Calculated properties

HfC(001) (rock salt type) covered by Os(0001) by r²SCAN+rVV10 => ideal work of separation 3.40 J m⁻², work of adhesion (capped at twice the metal surface energy) 3.40 J m⁻², contact angle 93.8 degrees, equilibrium interfacial distance d0 2.23 Å
Fm-3m LiH(100) on P63/mmc InSe(0001) by r²SCAN+rVV10 => ideal work of separation 0.21 J m⁻², shortest nearest-neighbor distance across the interface 2.94 Å, interface dipole potential 0.05 eV
Pnma PbBr2(100) on Pm-3m BaSnO3(100) by r²SCAN+rVV10 => ideal work of separation 0.891 J m⁻², shortest nearest-neighbor distance across the interface 2.46 Å, interface dipole potential 1.38 eV
AlInP2(100) [P-4m2] [zincblende (110)] covered by Ge3N4(10-10) [P31c] by r²SCAN+rVV10 => ideal work of separation 2.24 J m⁻², shortest nearest-neighbor distance across the interface 1.86 Å, interface dipole potential -1.00 eV
Pt(001) on Y2SiO5(001) (X2 oxyorthosilicate structure) by r²SCAN+rVV10 (remark: this method failed a lab check: a work of adhesion's change between two substrates) => ideal work of separation 1.21 J m⁻², work of adhesion (capped at twice the metal surface energy) 1.21 J m⁻², contact angle 121 degrees
LaAlO3(10−10) (rhombohedral perovskite type) covered by Y(0001) by r²SCAN+rVV10 (remark: this method failed its lab check) => ideal work of separation 1.76 J m⁻², work of adhesion (capped at twice the metal surface energy) 1.76 J m⁻², contact angle 63 degrees
In2Ge2O7(010) [C2/m] covered by Y2Si2O7(010) [C2/m], lattice match 2 by r²SCAN+rVV10 => ideal work of separation 3.04 J m⁻², shortest nearest-neighbor distance across the interface 2.14 Å, interface dipole potential -1.66 eV
CaO2(001) [I4/mmm] covered by CaGeN2(110) [I-42d] by r²SCAN+rVV10 => ideal work of separation 0.62 J m⁻², shortest nearest-neighbor distance across the interface 2.40 Å, interface dipole potential 0.22 eV